First-principles data

1. Co2SnGe2 [P-3m1], on the lattice of Co2GaGe2: r²SCAN phonon-limited resistivity at 300 K 31 μΩ cm
2. CuK₄RbO₂Te [P4/mmm]: r²SCAN (remark: without LO-TO splitting) highest zone-center phonon frequency 633 cm-1
3. Ba₂HFBr₂ [P4̄m2]: optB88-vdW elastic Debye temperature 222.3 K
4. NbTiPbBaO₆(111) slab [F4̄3m]: r²SCAN surface energy 1.2 J/m2
5. Ir₃Fe₅ [P4/mmm]: r²SCAN net magnetic moment 2.3 μB/atom
6. C₂₁H₁₅BrO [Cc]: r2SCAN+rVV10 electron mass (along c) 5.6 m_e, electron mass (along b) 5.7 m_e, electron mass (normal to the bc plane) 10 m_e
7. barium silicofluoride [R3̄m]: r²SCAN strongest Raman line above 50 cm⁻¹ 666 cm⁻¹, scattering efficiency of the strongest Raman line above 50 cm⁻¹ 18.1 10⁻⁹ per cm and steradian, scattering efficiency of all the Raman lines above 50 cm⁻¹, longitudinal ones aside 37.2 10⁻⁹ per cm and steradian, share of the strongest Raman line in the spectrum's area 49 %, highest vibration at Γ, without the longitudinal shift 715 cm⁻¹
8. NiRh₂ZnC [P4/mmm]: MS1 formation energy 0.0 eV/atom
9. ZnBaAsF [P4/nmm], temperature: 300 K: r²SCAN lattice thermal conductivity 4.1 W/(m K), isotopically pure lattice thermal conductivity 4.1 W/(m K), lattice thermal conductivity in 100 nm grains 2.9 W/(m K), lattice thermal diffusivity 2.2 mm²/s, isochoric heat capacity 1.84 MJ/(m³ K), heat capacity weighted anharmonic linewidth percent of frequency 2.3
10. Na2S·5H2O [Cmcm], holes: r2SCAN with spin–orbit coupling (remark: The holes are so heavy that they may hop rather than move in bands, which the calculation assumes) Seebeck coefficient at 300 K (doping 1e+18 per cm³) 773 μV/K, Seebeck coefficient at 300 K (doping 1e+19 per cm³) 575 μV/K, Seebeck coefficient at 300 K (doping 1e+20 per cm³) 377 μV/K, Seebeck coefficient at 300 K (doping 1e+21 per cm³) 183 μV/K
11. SnTeO4 [I4/mcm]: r2SCAN+rVV10 net magnetic moment 0.0 μB/atom
12. In₄Rh₅Mn [P4/mmm]: r²SCAN mean Bader charge (Mn) 0.84 e, mean Bader charge (Rh) -0.72 e, mean Bader charge (In) 0.68 e
13. PdBaF₅ [Immm], (001) plane strained biaxially by +0.5%: PBEsol+DMFT largest lasting moment of a d shell in the paramagnet 0.877 μB, largest instantaneous moment of a d shell 1.158 μB
14. Pt₂ZrSe₄Te₂ [P3m1]: r2SCAN+rVV10 lattice constant a 3.826 Å, lattice constant c 17.07 Å, density 8.078 g/cm³, mean distance to the nearest neighbour 2.627 Å
15. Ni₂BaSi₂ [Cmcm]: r²SCAN interband ε2 (3 eV) 7.8, interband ε2 (5 eV) 5.8
16. cubic Mg₂Sn(111) deposited on cubic InP(110): r2SCAN+rVV10 work of separation 0.816 J/m², shortest distance across 2.47 Å, interface dipole -1.28 eV